Q: What does DFT (r2SCAN) give for cubic Ra$_2$MgMoO$_6$ (Fm$\bar{3}$m) (at T = 600 K)?
A: The third-order anharmonic force in classically sampled thermal configurations as a percent of the harmonic force is 21, the percentage of the inverse lifetime of heat-carrying phonons due to four-phonon collisions is 10 and the percentage contribution of tunneling to thermal conductivity is 15.